With r²SCAN, we obtain for TlMg3Sr (space group I4mm) an α_sol (flat surface) of 32 %, a localized surface plasmon resonance quality factor −ε1/ε2 at 300 nm of 1.35, a R at 300 nm of 65 % and a daylight transmittance at a film thickness of 10 nm of 34 %. With r²SCAN, we obtain for SnInAg (space group Fmmm) an α_sol (flat surface) of 19 %, a localized surface plasmon resonance quality factor −ε1/ε2 at 633 nm of 1.23, a R at 633 nm of 80 %, a daylight transmittance at a film thickness of 10 nm of 16 %, a difference in %R between polarizations (λ = 633 nm) of 6 points and a mean imaginary relative permittivity ε″ due to interband transitions in the 800–2500 nm range of 64.9. Calculations on CoCuS4 (space group P21/c) with r²SCAN yield an α_sol (flat surface) of 62 %, a localized surface plasmon resonance quality factor −ε1/ε2 at 633 nm of 0.00, a R at 633 nm of 32 %, a daylight transmittance at a film thickness of 10 nm of 46 %, a difference in %R between polarizations (λ = 633 nm) of 9 points and a middle principal plasma frequency normalised by the highest of 0.96. With r2SCAN+rVV10, we obtain for ZrSiTe (space group P4/nmm) an α_sol (flat surface) of 56 %, a localized surface plasmon resonance quality factor −ε1/ε2 at 633 nm of 0.00, a R at 633 nm of 38 %, a daylight transmittance at a film thickness of 10 nm of 34 %, a difference in %R between polarizations (λ = 633 nm) of 0 points and a mean imaginary relative permittivity ε″ due to interband transitions in the 800–2500 nm range of 14.4. With r²SCAN, we obtain for MgAu2Sn2 (space group P-4m2) an α_sol (flat surface) of 26 %, a localized surface plasmon resonance quality factor −ε1/ε2 at 555 nm of 1.89, a R at 555 nm of 80 %, a daylight transmittance at a film thickness of 10 nm of 45 % and a difference in %R between polarizations (λ = 555 nm) of 0 points. With r2SCAN+rVV10, we obtain for Sr3Tl2Ge (space group Cmcm) an α_sol (flat surface) of 50 %, a localized surface plasmon resonance quality factor −ε1/ε2 at 633 nm of 0.00, a R at 633 nm of 49 %, a daylight transmittance at a film thickness of 10 nm of 26 % and a difference in %R between polarizations (λ = 633 nm) of 30 points. With r²SCAN, we obtain for NiPt2Ge (space group I4/mcm) an α_sol (flat surface) of 39 %, a localized surface plasmon resonance quality factor −ε1/ε2 at 633 nm of 0.00, a R at 633 nm of 64 % and a daylight transmittance at a film thickness of 10 nm of 10 %. Calculations on Hg3Na5 (space group P63/mcm) with r²SCAN yield an α_sol (flat surface) of 22 %, a localized surface plasmon resonance quality factor −ε1/ε2 at 633 nm of 1.76, a R at 633 nm of 78 %, a daylight transmittance at a film thickness of 10 nm of 47 %, a difference in %R between polarizations (λ = 633 nm) of 10 points and a middle principal plasma frequency normalised by the highest of 0.74.